Computed values

At the r²SCAN level, ZrIr7 (space group Fm-3m) shows a cell volume V (Z = 4) of 473.9 Å³.

According to r2SCAN+rVV10, ordered Ta0.5Nb0.5 (space group Cmmm, no. 65) has a unit-cell volume of 71.52 Å³, a number of atoms in the cell of 4 and a volume per atom of 17.88 Å³.